Q: What does DFT-r2SCAN give for orthorhombic CaNiGa [Pnma, no. 62]?
A: The L* value is 77, the a* is 1, the color parameter b* is 4 and the C* (CIELAB color) is 4.

Q: What does r²SCAN+U give for tetragonal Ca2NiO4 [I4/mmm, no. 139]?
A: The bulk modulus K is 135 GPa.

Q: What does r²SCAN+U give for rhombohedral Ba4YMn3O12 [R-3m, no. 166]?
A: The Ba 5d contribution to N(E_F) in states per eV per Ba atom is 0.050, the Y 4d contribution to N(E_F) in states per eV per Y atom is 0.035, the Mn 3d contribution to N(E_F) in states per eV per Mn atom is 0.42 and the O 2p contribution to N(E_F) in states per eV per O atom is 0.77.

Task: estimate the DFT-r2SCAN result for Ba4SrInGa5 [P-6m2].
Answer: absorption cross section per unit volume of a small sphere in water from 400 to 700 nm 16 μm²/μm³ and absorption cross section per unit volume of a small sphere in water from 700 to 1350 nm 5.9 μm²/μm³